DFT results

DFT (r2SCAN) run on monoclinic Ga₂O₃, complex formed by substitutional N on the O site and the H interstitial finished: transition level above valence band (+3/+2) = -0.04 eV, transition level above valence band (+2/0) = 0.25 eV
DFT (r2SCAN) run on θ-Al2O3 (space group C2/m), Si on Al's site next to interstitial H finished: transition level above valence band (+2/0) = 2.72 eV
DFT (r2SCAN) run on Al1 Ca1 Cu2 Ga1 (space group P4/nmm, tetragonal) finished: colour CIELAB (L*) = 90, colour CIELAB (a*) = -2, colour CIELAB (b*) = 5, colour CIELAB (C*) = 6
DFT (r2SCAN) run on Hf1 Mg3 N6 Ti2 (space group C2/m, monoclinic) finished: elastic constant (C11) = 486 GPa, elastic constant (C12) = 105 GPa, elastic constant (C13) = 71.4 GPa, elastic constant (C22) = 482 GPa, elastic constant (C23) = 71.5 GPa, elastic constant (C33) = 422 GPa
DFT (r2SCAN) run on Sc3Si5 on GaP(001) finished: interface energy = 0.101 J/m²
DFT (r2SCAN) run on Ir2 La1 Zn4 (space group P4₂/mnm, tetragonal) finished: elastic constant (C11) = 132 GPa, elastic constant (C12) = 112 GPa, elastic constant (C13) = 108 GPa, elastic constant (C33) = 173 GPa, elastic constant (C44) = 33.4 GPa, elastic constant (C66) = 41.2 GPa
r²SCAN on a learned potential's paths run on As4 Mo5 (space group I4/m, tetragonal), vacancy-mediated Mo self-diffusion, path: the easiest finished: migration barrier = 3.05 eV
r²SCAN+U run on Co1 Cr4 Mg1 O8 (space group F4̄3m, cubic), at T = 300 K finished: lattice thermal conductivity = 49 W/(m K), isotopically pure lattice thermal conductivity = 50 W/(m K), lattice thermal conductivity in 100 nm grains = 17 W/(m K), lattice thermal diffusivity = 17 mm²/s, isochoric heat capacity = 2.86 MJ/(m³ K), heat capacity weighted anharmonic linewidth percent of frequency = 0.43
r²SCAN+U run on Mn2 Nb1 O12 V3 (space group C2/m, monoclinic) finished: energy above hull = 17 meV/atom, density = 4.32 g/cm³
r²SCAN+rVV10 run on Ag1 Ba1 Cl5 Rb2 (space group Cmc2₁, orthorhombic) finished: formation energy = -2.13 eV per atom
DFT (r2SCAN) run on La4 Pd1 Zn1 (space group P4/mcc, tetragonal) finished: cohesive energy = 3.90 eV/atom, density = 6.65 g/cm³
DFT (r2SCAN) run on CaZr2IrO8 (space group Cmmm) finished: bulk over shear modulus = 2.47, longitudinal sound speed = 6.95 km/s, transverse sound speed = 3.56 km/s, mean sound speed = 3.99 km/s, Debye temperature = 509 K, minimum lattice thermal conductivity = 1.4 W/(m K)